First-principles data

When AsCeNiO (P4/nmm) is calculated with r2SCAN, the electrons per atom (filled shells, As 4s) is 1.6, the band centre from the Fermi level (filled shells, As 4s) is -11.73 eV, the electrons per atom (filled shells, As 4p) is 3.8, the band centre from the Fermi level (filled shells, As 4p) is -3.85 eV, the electrons per atom (filled shells, O 2p) is 4.6 and the band centre from the Fermi level (filled shells, O 2p) is -4.67 eV.
When the (100) CeNiSb2 surface (P4/nmm) (13.0 Å thick film) is calculated with HSE06, the work function is 4.02 eV.
When Tl2HgUI6 (P1) is calculated with HSE06, the theoretical least direct gap is 2.39 eV.
We ran r2SCAN on BBeFe (Cmcm) and found that its largest atomic moment is 1.57 μB and its size of the spin polarisation at Fermi level is 0.00 %.
We ran r2SCAN on Co3Ta (I4/mmm) and found that its states at Fermi level with spin-orbit coupling is 0.45 per eV per atom and its cohesive energy with spin-orbit coupling is 5.40 eV/atom.
When CaGeRh2Si (I4mm) is calculated with r2SCAN, the absorption of a small sphere in water (400 to 700 nm) is 20 μm²/μm³ and the absorption of a small sphere in water (700 to 1350 nm) is 6.3 μm²/μm³.
We ran r²SCAN+U on Ni3O16Te2Ti3 (Cm) and found that its net magnetic moment is 0.17 μB/atom.
When Cl6LaLiRb2 (Fm-3m) is calculated with r²SCAN+rVV10, the band centre from the valence band top (filled shells, Cl 3p) is -1.04 eV.
We ran r²SCAN with HSE06 band edges on Al on BAs(110) (remark: this method failed a lab check: a barrier's change between two contacts on one III–V crystal; this method failed a lab check: a barrier's change between two nitrides or other such compounds on Si or Ge) and found that its electron barrier is 1.57 eV and its hole barrier is 0.196 eV.
We ran r2SCAN on CuAl (P6/mmm) and found that its states at the Fermi level per eV per atom of its element (Cu 3d) is 0.11 and its states at the Fermi level per eV per atom of its element (Al 3p) is 0.36.
When Co2Ni3Pt2 (R-3m) (ε_[1-100] = -1.2%, uniaxial) is calculated with PBEsol, the net magnetic moment is 0.85 μB/atom.
We ran r2SCAN on LiS2Y (R-3m) and found that its strongest infrared line is 198 cm-1, its strongest infrared line's intensity is 1482 km/mol, its total infrared intensity is 2337 km/mol and its highest polar longitudinal frequency is 361 cm-1.
We ran r²SCAN+rVV10 on C22H29BO4 (P1) and found that its electrons per atom (filled shells, C 2p) is 2.9, its band centre from the valence band top (filled shells, C 2p) is -4.71 eV, its electrons per atom (filled shells, H 1s) is 0.7, its band centre from the valence band top (filled shells, H 1s) is -5.05 eV, its electrons per atom (filled shells, B 2p) is 1.2 and its band centre from the valence band top (filled shells, B 2p) is -4.82 eV.
When SrCaCu4 (Immm) is calculated with r2SCAN, the formation energy is -0.04 eV/atom.
We ran r²SCAN+rVV10 on C6H12Cl4N2O2Sn (P-1) and found that its hole mass (at 2° from a) is 2.4 m_e and its hole mass (at 6° from the normal to the ac plane) is 10 m_e.
When IrPSe (P21/c) is calculated with r2SCAN, the mean Bader charge (Ir) is 0.03 e, the mean Bader charge (P) is 0.22 e and the mean Bader charge (Se) is -0.26 e.
We ran r²SCAN with HSE06 band edges on antimony on the germanium site in ordered ZnGe0.5Si0.5N2 (P21) (in equilibrium with the host's decomposition products) and found that its formation energy with Fermi level in mid gap is 2.38 eV.
When SeTe2Zn3 (P63mc) is calculated with HSE06, the theoretical smallest direct gap is 1.556 eV and the hole mass (harmonic mean over directions) is 0.290 m_e.
When PbRb2Te4U (P2/m) is calculated with r²SCAN+rVV10, the distance to the next valence band of its spin is 0.29 eV.
When berthierite (FeS4Sb2) is calculated with r²SCAN+D3 (remark: D3 may have made this false), the spin moment of Fe is 3.34 μB.
We ran r²SCAN+rVV10 and r²SCAN on GaInSTe3Zn (P1) and found that its hole Frohlich coupling is 0.630, its hole polaron binding is 16 meV and its mean longitudinal polar phonon is 25 meV.
We ran r2SCAN on a neutral N vacancy in Ti3B8O6N8 (P-3) (N-rich) and found that its formation energy is 6.76 eV.
We ran PET-OMAD-S (machine-learned potential) on Cl substituting for S (site 5 of 8) in TaNb2WS8 (R3m) (1 in 24) (remark: doubtful: it includes the strain energy of another functional's geometry) and found that its substitution energy is -0.58 eV.
We ran r2SCAN on Pt2SiSr (P6222) and found that its states at Fermi level with spin-orbit coupling is 0.35 per eV per atom.
When YCuP2 (P4/nmm) is calculated with r2SCAN, the mean interband ε2 from 800 to 2500 nm is 15.
When Hf6Sb2V (P-62m) (pressurized to 6 GPa) is calculated with PBEsol+DMFT, the largest lasting moment of a d shell in the paramagnet is 0.246 μB, the largest instantaneous moment of a d shell is 1.870 μB and the mass enhancement of the quasiparticles is 1.063.
When O5Ra3V (I4/mcm) is calculated with r²SCAN+U, the energy above hull is 0.0 meV/atom, the density is 7.89 g/cm³ and the formation energy with spin-orbit coupling is -2.814 eV/atom.
When C13H13O5PW (P-1) is calculated with r²SCAN+rVV10, the electron mass (along a) is 2.0 m_e, the electron mass (at 24° from [011]) is 26 m_e and the electron mass (at 3° from [01−1]) is 44 m_e.
We ran r2SCAN on Te in place of P at the interface of TiN(001) on InP(001) (1.43×10¹⁴ per cm²) (remark: the reference site may not be converged; a lone dopant may differ; an idealized interface; this method failed its lab check on Si and Ge) and found that its segregation energy (from the interior of InP) is -1.33 eV.
We ran r²SCAN+U on AgCoRhF6 (P312) and found that its shear modulus is 16.7 GPa, its Young's modulus is 45.7 GPa, its Poisson ratio is 0.37, its density is 5.02 g/cm³, its hydrostatic bulk modulus is 50.3 GPa and its universal anisotropy index is 0.90.
We ran r²SCAN with spin–orbit coupling on Zn3Sb2 (C2/m) (remark: The undoped crystal's own electrons and holes change the coefficient by 10 μV/K or more up to 10²⁰ per cm³ at 300 K, up to 10²⁰ at 600 K and up to 10²⁰ at 900 K, and the second set's often at heavier doping and lower temperature too. Those values, of which some even have their sign reversed, hang on the overlap, and on giving electrons and holes the same relaxation time. r2SCAN can close a real gap. HSE06 gives these bands no gap) and found that its undoped conductivity over relaxation time (300 K) is 8.8 ×10¹⁸ per Ω m s, its undoped conductivity over relaxation time (600 K) is 12 ×10¹⁸ per Ω m s and its undoped conductivity over relaxation time (900 K) is 14 ×10¹⁸ per Ω m s.
When HfMo2Si2C5 (P3m1) is calculated with r2SCAN, the density of states within about 0.2 eV of the Fermi level is 0.177 states/eV per atom.